First-principles data

| crystal | space group | functional | result |
|---|---|---|---|
| ScHfGe4 | Pm | HSE12s | volume of the unit cell 108.1 Å³; number of formula units Z 1 |
| Ca3WO6 | P21/c | BEEF-vdW | volume of the unit cell (20 atoms) 266.0 Å³ |
| Li2HN | R3m | PBE | volume of the unit cell (hexagonal axes) 101.0 Å³; number of atoms in the cell 12; volume per atom 8.417 Å³ |
| HgNi3O4 | P-3m1 | r²SCAN+U | volume of the unit cell 86.80 Å³; number of formula units Z 1 |
| Pb2GeO4 (lead orthogermanate) | P1 | rev-vdW-DF2 | volume of the unit cell 232.4 Å³; number of atoms in the cell 14; volume per atom 16.60 Å³ |
| KAgF5 | C2/m | r2SCAN | volume of the unit cell 206.1 Å³; number of atoms in the cell 14; volume per atom 14.72 Å³ |
| CsGeIBr2 | P4/mmm | PET-OMAD-S (machine-learned potential) | volume of the unit cell 175.2 Å³; number of formula units Z 1; volume per atom 35.04 Å³ |
| BaCaBiTaO6 | Cm | r²SCAN+rVV10 | volume of the unit cell 293.9 Å³; number of atoms in the cell 20 |
| BiScO2Cl2 | P4mm | r²SCAN+rVV10 | volume of the unit cell (Z = 1) 103.0 Å³ |
| cubic strontium titanium oxide | Pm-3m | PBEsol | volume of the unit cell (5 atoms) 58.95 Å³ |
| Zn4S2SeTe | Pm | PBEsol | volume of the unit cell 176.0 Å³; number of formula units Z 1; volume per atom 22.00 Å³ |
| IrPtCu6 | P4/mmm | r2SCAN | volume of the unit cell 98.91 Å³; number of formula units Z 1; volume per atom 12.36 Å³ |
| NiAs-type chromium(II) telluride | - | PBEsol | volume of the unit cell 86.08 Å³; number of atoms in the cell 4 |
| Sc2BiSbO8 | Immm | MACE-MPA-0 (machine-learned potential) | volume of the unit cell (Z = 2) 307.9 Å³ |
| Ta3C2 | R-3m | r2SCAN | volume of the unit cell (hexagonal axes, Z = 3) 190.8 Å³ |
| ordered Ge2.5Si0.5N4 | I-4 | PET-OMAD-S+D3(BJ) (machine-learned potential) | volume of the unit cell (28 atoms) 303.2 Å³; volume per atom 10.83 Å³ |